Simulation summary

According to BEEF-vdW, orthorhombic AlGa<sub>4</sub>P<sub>4</sub>As (Imm2) has a cell volume (20 atoms) of 430.8 Å³. At the PBE level, orthorhombic aluminum arsenide (Cmcm) (remark: doubtful) shows a unit cell volume (8 atoms) of 150.0 Å³ and a volume per atom of 18.76 Å³. According to HSE06, rhombohedral AlTlO<sub>2</sub> (R32) has a unit-cell volume (hexagonal axes) of 359.8 Å³, a number of formula units Z of 6 and a volume per atom of 14.99 Å³. According to PET-OMat-S (machine-learned potential), CdPbS2 (C2/m) has a cell volume V (Z = 6) of 575.7 Å³. At the SevenNet-l3i5 (machine-learned potential) level, fcc cobalt shows a cell volume of 43.72 Å³ and a number of atoms in the cell of 4. According to PBE, orthorhombic SnGeHf<sub>2</sub>O<sub>8</sub> (Cmm2) has a unit cell volume of 288.0 Å³ and a number of formula units Z of 2. At the N12 level, tetragonal CdNi<sub>6</sub>Ti (P4/mmm) shows a unit-cell volume (8 atoms) of 95.21 Å³. According to r2SCAN+rVV10, KMgNpTe3 (P21/m) has a unit cell volume (Z = 2) of 440.0 Å³. According to r2SCAN+rVV10, monoclinic ReTaO<sub>6</sub> (P2<sub>1</sub>) has a conventional cell volume of 206.2 Å³, a number of atoms in the cell of 16 and a volume per atom of 12.89 Å³. According to r2SCAN+rVV10, triclinic NbPb<sub>15</sub>Te<sub>24</sub> (P1) has a cell volume (40 atoms) of 1344 Å³. According to r2SCAN, rhombohedral Pu<sub>3</sub>CoRb<sub>2</sub>O<sub>12</sub> (R-3m) has a volume of the conventional unit cell (hexagonal axes, Z = 3) of 877.5 Å³. According to PET-MAD-S 1.6 (machine-learned potential), cubic IrSb (F-43m) has a unit cell volume (Z = 4) of 205.2 Å³. At the PBE level, rhombohedral IrWB<sub>6</sub> (R3m) shows a cell volume V (hexagonal axes, Z = 3) of 226.1 Å³. According to PBE, monoclinic GaInO<sub>3</sub> (Cm) has a unit cell volume of 254.2 Å³ and a number of formula units Z of 4. According to PET-MAD-S 1.6 (machine-learned potential), hexagonal PbSiC<sub>2</sub> (P6<sub>3</sub>mc) has a volume of the conventional unit cell (Z = 2) of 113.3 Å³. At the PBE level, Mn<sub>2</sub>Ti Laves phase shows a conventional cell volume (12 atoms) of 151.2 Å³. At the PBE level, Zn2SSe (R-3m) shows a cell volume V (hexagonal axes) of 215.7 Å³, a number of formula units Z of 3 and a volume per atom of 17.97 Å³. At the r2SCAN level, Mg3(PO4)2 (R-3m) shows a unit-cell volume (hexagonal axes, 39 atoms) of 380.6 Å³. According to HSE06, monoclinic Pb<sub>2</sub>Li<sub>2</sub>Se<sub>3</sub> (C2/m) has a unit cell volume of 367.6 Å³, a number of formula units Z of 2 and a volume per atom of 26.26 Å³. According to r2SCAN, tetragonal Zn<sub>2</sub>Ag<sub>2</sub>Y (I4/mmm) has a conventional cell volume of 191.9 Å³ and a number of formula units Z of 2. According to r2SCAN, monoclinic Ta<sub>2</sub>BaN<sub>4</sub> (Cc) has a volume of the conventional unit cell of 542.6 Å³, a number of atoms in the cell of 28 and a volume per atom of 19.38 Å³. According to r2SCAN+rVV10, monoclinic Cu<sub>4</sub>CaSrS<sub>4</sub> (P2/m) has a conventional cell volume (10 atoms) of 175.9 Å³. At the r2SCAN+rVV10 level, monoclinic Sn<sub>3</sub>In<sub>2</sub>Cl<sub>8</sub> (C2/m) shows a unit-cell volume of 809.9 Å³ and a number of formula units Z of 2. At the MACE-MPA-0 (a learned potential that was trained on PBE), at its own relaxed structure and not DFT's level, YAl2 (Fd-3m) shows a volume of the conventional unit cell (24 atoms) of 488.9 Å³.